[r2SCAN] SmRh3C [Pm-3m, no. 221]: reflectivity (450 nm) = 52 %, reflectivity (550 nm) = 55 %, reflectivity (633 nm) = 49 %, reflectivity (650 nm) = 49 %
[r2SCAN] Fe2PdPt4Cu [P4mm, no. 99]: net magnetization = 0.80 T, spin polarization at EF = -38 %
[HSE06] RbTlAgF6 [C2, no. 5]: computed band gap Eg = 3.10 eV
[HSE06 + spin-orbit coupling] majindeite (Mg2Mo3O8), p-type transport (remark: The holes are so heavy that they may hop rather than move in bands, which the calculation assumes): maximum S²σ/τ at 300 K = 19 ×10¹⁰ W/(m K² s), maximum S²σ/τ at 600 K = 23 ×10¹⁰ W/(m K² s), maximum S²σ/τ at 900 K = 25 ×10¹⁰ W/(m K² s)
[r2SCAN+U] Zn2VWO6 [P21/c, no. 14]: elastic stiffness constant C46 = 5.4 GPa
[r2SCAN] Zr2NbGa2 [P4/mbm, no. 127]: d(log moment)/d(log volume) = 6.84, bulk modulus = 127 GPa
[r2SCAN] InGa2Al3As4Sb2 [Cm, no. 8], ε_[100] = +1.5%, uniaxial: first-shell Sb bond distance (max.) = 2.787 Å, average lateral strain = -0.374 %
[r2SCAN] Bi3CuO6 [P2/m]: energy above the convex hull = 56 meV/atom, energy of cohesion = 3.87 eV/atom, density = 8.94 g/cm^3, E_form (SOC) = -0.948 eV/atom
[HSE06] IGZO [R3m, no. 160], tin substituting for zinc (Sn_Zn) (remark: further charges may be stable): (+2/+1) level relative to the valence band maximum = 2.92 eV, (+2/+1) level's depth below the conduction band minimum = 0.11 eV, (+1/0) level relative to the valence band maximum = 3.00 eV, (+1/0) level's depth below the conduction band minimum = 0.03 eV
[r2SCAN+rVV10] BaLaCuS3 [Pnma, no. 62]: mean Bader basin volume V_Bader of Ba = 27.3 Å^3, mean Bader basin volume V_Bader of La = 20.7 Å^3, mean Bader basin volume V_Bader of Cu = 13.5 Å^3, mean Bader basin volume V_Bader of S = 31.4 Å^3
[MACE-MPA-0 (machine-learned potential)] (010)-oriented SnGeTe3 surface [Ima2, no. 46], d_slab = 12.6 Å: surface energy γ = 0.07 J/m²
[r2SCAN+rVV10] ZrTeSe2 [Pm, no. 6]: bulk elastic modulus = 37 GPa
[r2SCAN] MgTi2Ga2 [P4/mbm, no. 127]: Ti 3d partial density of states at the Fermi level per eV per Ti atom = 0.71, Ga 4s partial density of states at the Fermi level per eV per Ga atom = 0.006, Ga 4p partial density of states at the Fermi level per eV per Ga atom = 0.081
[r2SCAN] CaMgGa4 [Immm, no. 71]: formation energy from the elements = -0.36 eV/atom
[r2SCAN] ScPd4 [Imma, no. 74]: mean net atomic charge of Sc from Bader analysis = 1.68 e, mean net atomic charge of Pd from Bader analysis = -0.42 e
[LDA] ordered Ta0.5Nb0.5WCo4 [P3m1, no. 156], ε_[1-100] = -4.5%, uniaxial: electronic density of states near the Fermi level (within about 0.4 eV) = 1.450 states/eV per atom
[r2SCAN+U] CrP2O7 [P21, no. 4]: effective mass mn* for electrons 8° away from the a axis = 1.9 m₀, electron effective mass along the b axis = 10 m₀, electron effective mass me* at 8° from the (001) normal = 32 m₀
[r2SCAN] Cu3Au2 [C2/m, no. 12]: bulk elastic modulus = 157 GPa
[r2SCAN] HfRh0.5Co0.5 [Pm-3m, no. 221], random-alloy phase: formation energy from the elements = -0.64 eV/atom
[r2SCAN] KRa2ReO6 [P21/c, no. 14]: Vzz at the K nucleus = -0.84 ×10²¹ V/m², EFG asymmetry (K) = 0.80, absolute value of the nuclear quadrupole coupling constant of potassium = 1.23 MHz, maximum potassium nuclear quadrupole resonance (NQR) frequency = 0.675 MHz, Vzz at the Ra nucleus = -12.7 ×10²¹ V/m², EFG asymmetry (Ra) = 0.36
[r2SCAN] VRh3Zn2 [P4/mmm, no. 123] (remark: With all its spins parallel, the crystal lies 3.2 meV per spin above this order in r2SCAN, which is far more than in the model. So its spins don't follow the model, and none of these values can be relied on): Curie–Weiss temperature = 173 K
[r2SCAN+rVV10] Nd3Au3Bi4 [I-43d, no. 220]: volume per atom = 26.6 Å^3/atom
[r2SCAN] Rb3NaPb2F9 [P-3m1, no. 164]: Pb 6s partial density of states at the Fermi level per eV per Pb atom = 0.70, Pb 6p partial density of states at the Fermi level per eV per Pb atom = 0.024, F 2p partial density of states at the Fermi level per eV per F atom = 0.20
[r2SCAN] Co2Sn3 [P63/mmc]: elastic stiffness constant C11 = 148 GPa, elastic stiffness constant C12 = 65.7 GPa, elastic stiffness constant C13 = 62.4 GPa, elastic stiffness constant C33 = 174 GPa, elastic stiffness constant C44 = 66.8 GPa